First-principles data

R-3 ZnTiO₃ (10-14)/F-43m InP (110) interface; r²SCAN+rVV10; interfacial work of separation 0.380 J/m²; shortest interatomic distance across the interface 1.68 Å; interface dipole potential 0.431 eV